Calculations on B19 AuTi martensite with MS-PBEl (remark: other calculations of this phase find no net moment) yield a total magnetic moment of 1.08 μB per formula unit.

With DFT (r2SCAN), we obtain for tetragonal Os₂FeHf₅O in P4/mmm (remark: the magnetic order is undecided) a magnetic moment of 0.4 μB/formula unit.

With DFT (r2SCAN), we obtain for Y2TeS in R3m a net moment per formula unit of 0.00 μB.

Calculations on tetragonal PaCr₂SbO₈ in I4̄m2 with r2SCAN+U yield a total magnetic moment per formula unit of 4.00 μB.

With DFT (r2SCAN), we obtain for orthorhombic AgPt₄ in Immm a net magnetisation per formula unit of 1.0 μB.

With optB86b-vdW+SOC, we obtain for MnFe5Al4 in P4/mmm (remark: another spin order may be lower) a magnetic moment per formula unit of 3.76 μB.

With r2SCAN+U, we obtain for monoclinic CoLaF₅ in C2/c a magnetic moment of 0.00 μB/formula unit.

With DFT (r2SCAN), we obtain for V2CrB6 in P6/mmm a magnetic moment of 1.38 μB per formula unit.

With hybrid DFT (HSE06), we obtain for tetragonal Y₃Si₆N₁₁ in P4bm a magnetic moment of 0.00 μB per formula unit.

Calculations on orthorhombic CuLiCs₂Te₂ in Ibam with r2SCAN+rVV10 yield a total spin moment per formula unit of 0.00 μB.

Calculations on trigonal Cu₃YI₆ in P3̄1c with DFT (r2SCAN) yield a magnetic moment of 0.00 μB per formula unit.

Calculations on Ce6C2NCl3 in C2/m with DFT (r2SCAN) yield a total spin moment per formula unit of 0.00 μB.

Calculations on hexagonal Cu₃Ni₂La in P6/mmm with DFT (r2SCAN) yield a magnetic moment of 0.00 μB/formula unit.

With DFT (PBEsol), we obtain for Li2UTe3 in C2/m a net moment per formula unit of 2.00 μB.

With r2SCAN+U, we obtain for orthorhombic Fe₃MgO₄ in Pmn2₁ a M_tot of 0.00 μB per formula unit.

With DFT (PBEsol), we obtain for orthorhombic CoTiSr₄O₈ in Cmmm (remark: other calculations of this phase find no net moment) a magnetic moment of 1.00 μB/formula unit.

With DFT (r2SCAN), we obtain for Ar3Rb2K4Te3 in I4/mmm a total magnetic moment of 0.00 μB/formula unit.

Calculations on orthorhombic Hf₄B₂AsTe in Pmma with DFT (r2SCAN) yield a magnetic moment per formula unit of 0.00 μB.

Calculations on monoclinic SrClO₅I in Cm with DFT (r2SCAN) yield a total spin moment per formula unit of 0.00 μB.

With DFT (r2SCAN), we obtain for hexagonal GaPdV in P6̄2m (remark: another spin order may be lower) a total spin moment of 1.98 μB per formula unit.

With DFT (r2SCAN), we obtain for Ge3AsO8 in Immm a total magnetic moment of 0.00 μB per formula unit.

With r2SCAN+rVV10, we obtain for Ni2CrTe3 in P21/m a magnetic moment of 0.00 μB per formula unit.

Calculations on Ti5Fe4Co in P4/mmm with DFT (r2SCAN) yield a net magnetisation per formula unit of 1.15 μB.

With r2SCAN+rVV10, we obtain for CsLi3Np2S6 in C2/m a magnetic moment of 0.00 μB per formula unit.